Simulation summary

[r2SCAN+rVV10] cubic CdSe(110) grown on tetragonal AuBr(001): work of separation = 0.205 J/m², shortest distance across = 3.34 Å, interface dipole = 0.304 eV